First-principles data

formula	space group	functional	result
hexagonal La2O2S	P-3m1	RPBE	unit cell volume (5 atoms) 102.9 Å³
ordered In0.8Al0.2Sb	Imm2	r²SCAN	volume of the conventional unit cell 678.9 Å³; number of atoms in the cell 20
Au3Ca3Pd	C2/m	r²SCAN	volume of the unit cell 661.4 Å³; number of formula units Z 4; volume per atom 23.62 Å³
face-centered cubic argon	-	HSE06+D3	unit cell volume 170.2 Å³; number of atoms in the cell 4; volume per atom 42.56 Å³
Al3Mo12Ni	Pmmm	GGA-PBE	unit-cell volume (Z = 1) 242.1 Å³
hexagonal gallium(II) sulfide	-	SevenNet-l3i5+D3(BJ) (machine-learned potential)	cell volume V 171.9 Å³; number of formula units Z 4
TaVO4	Pmn21	GGA-PBEsol	unit-cell volume (12 atoms) 131.1 Å³
CTaTi3	Pm-3m	r²SCAN+D3(BJ)+SOC	conventional cell volume 73.72 Å³; number of atoms in the cell 5; volume per atom 14.74 Å³
hafnium disulphide	C2/m	optB88-vdW	volume of the unit cell (12 atoms) 272.0 Å³
A15 GaMo3	-	r²SCAN	cell volume V (8 atoms) 120.5 Å³; volume per atom 15.06 Å³
BiIn3O6	R3	MACE-MPA-0 (machine-learned potential)	conventional cell volume (hexagonal axes, Z = 3) 422.4 Å³; volume per atom 14.08 Å³
O6UV2	P42/mnm	r²SCAN+U	conventional cell volume 209.0 Å³; number of formula units Z 2; volume per atom 11.61 Å³
KMnSb	P4/nmm	GGA-PBE	volume of the unit cell 175.7 Å³; number of formula units Z 2
C18H10S4	P-1	r²SCAN+D3(BJ)	unit-cell volume 384.8 Å³; number of atoms in the cell 32
NiB	P63/mmc	CHGNet 0.3.0 (machine-learned potential)	unit cell volume 33.63 Å³; number of atoms in the cell 4; volume per atom 8.408 Å³
GaLa2Ni8Zn	P-6m2	r²SCAN	unit cell volume 175.6 Å³; number of formula units Z 1; volume per atom 14.63 Å³
In2NTi2	R-3m	PET-OMAD-S (machine-learned potential)	unit cell volume (hexagonal axes) 240.5 Å³; number of formula units Z 3
HfS5SnSr	C2/m	r²SCAN	volume of the unit cell (Z = 4) 841.0 Å³
tetragonal silver thiogallate	-	r²SCAN	unit cell volume (Z = 4) 344.3 Å³
GaAl2PAs2	P3m1	GFN1-xTB (tight binding)	volume of the unit cell (6 atoms) 132.6 Å³
CoCuO6Y2	P21/c	r²SCAN+U	conventional cell volume (20 atoms) 216.4 Å³
zinc-blende beryllium sulphide	F-43m	GGA-PBEsol	unit cell volume (Z = 4) 113.2 Å³
Ir3Au	Cmmm	LDA	conventional cell volume (8 atoms) 116.0 Å³
Pt2SSe	P-4m2	SevenNet-0 (machine-learned potential)	unit cell volume 82.57 Å³; number of formula units Z 1
CaCl3CsF18	P3	r²SCAN	unit cell volume 404.1 Å³; number of atoms in the cell 23
CGe5	P3m1	MACE-MPA-0 (machine-learned potential)	unit cell volume 115.8 Å³; number of formula units Z 1
AlCl6Cs2Na	Fm-3m	PET-OMAD-S (machine-learned potential)	unit-cell volume 1064 Å³; number of formula units Z 4; volume per atom 26.61 Å³
MgAl2GeN4	I-42m	GGA-PBEsol	unit cell volume 177.5 Å³; number of formula units Z 2
Ta2Ti2W3	R-3m	HSE	conventional cell volume (hexagonal axes) 346.3 Å³; number of formula units Z 3
tetragonal WO3	P4/ncc	GGA-PBEsol	volume of the unit cell 217.7 Å³; number of atoms in the cell 16
C8H5Br3FNO	P-1	r²SCAN+rVV10	cell volume 500.5 Å³; number of formula units Z 2
h-lithium tetrahydroborate	-	GGA-PBE	volume of the unit cell 113.0 Å³; number of formula units Z 2